Computed values

compound; symmetry; system; functional; volume [Å³/atom]
tetragonal Al3NiCoRu; P4mm; +1% biaxial strain in the (001) plane; r²SCAN; 12.3
rhombohedral SnAg8Ca3; R3m; -; r²SCAN; 21.3
SrNb2O5; Amm2; -; r²SCAN; 13.6
orthorhombic Cu6Y2Sr2Ba2O13; Fmm2; -; r²SCAN; 13.6
orthorhombic Ga2VTa; Amm2; +1.6% biaxial strain in the (001) plane; PBEsol; 15.4
monoclinic Co2La2Ge2C; C2/m; -; r²SCAN; 18.4
tetragonal Zr13Lu6N20; I4/m; -; r²SCAN; 12.6
rhombohedral Al9Ga6Mg3Sc2; R-3m; -; r²SCAN; 17.1